Q: What does r2SCAN give for cesium iodate (CsIO3) in Pmn2_1, orthorhombic?
A: The energy above hull is 0.0 meV/atom, the cohesive energy is 3.11 eV/atom, the density is 4.96 g/cm³ and the formation energy with spin-orbit coupling is -1.008 eV/atom.
In the lab, CsIO3 (phase not stated) shows a density of 4.85 g/cm³ (298 K) and a formation enthalpy of -526.3 kJ/mol, or -1.091 eV/atom (298 K).